Calculated properties

Rb2SiS3 (space group C2/m), holes by r²SCAN + spin-orbit coupling => highest power factor over relaxation time (300 K) 6.8 ×10¹⁰ W/(m K² s), highest power factor over relaxation time (600 K) 7.6 ×10¹⁰ W/(m K² s), highest power factor over relaxation time (900 K) 8.2 ×10¹⁰ W/(m K² s)
Ag$_{3}$AsCa$_{2}$O$_{6}$ (space group C2/m), electrons as charge carriers by r²SCAN + spin-orbit coupling => highest power factor over relaxation time (300 K) 3.4 ×10¹⁰ W/(m K² s), highest power factor over relaxation time (600 K) 9.3 ×10¹⁰ W/(m K² s), highest power factor over relaxation time (900 K) 17 ×10¹⁰ W/(m K² s)
Cu$_{4}$P$_{10}$Sn (space group R3m), hole transport by r²SCAN + spin-orbit coupling (remark: The undoped crystal's own electrons and holes change the coefficient by 10 μV/K or more up to 10¹⁸ per cm³ at 600 K and up to 10¹⁹ at 900 K, and the second set's often at heavier doping and lower temperature too. Those values, of which some even have their sign reversed, hang on the gap, and on giving electrons and holes the same relaxation time. r2SCAN usually makes a gap too narrow. HSE06 gives these bands a gap of 1.04 eV) => highest power factor over relaxation time (300 K) 28 ×10¹⁰ W/(m K² s), highest power factor over relaxation time (600 K) 65 ×10¹⁰ W/(m K² s), highest power factor over relaxation time (900 K) 93 ×10¹⁰ W/(m K² s)
GeO$_{4}$Pd (space group C2/m), hole transport by HSE06 + spin-orbit coupling => highest power factor over relaxation time (300 K) 16 ×10¹⁰ W/(m K² s), highest power factor over relaxation time (600 K) 34 ×10¹⁰ W/(m K² s), highest power factor over relaxation time (900 K) 46 ×10¹⁰ W/(m K² s)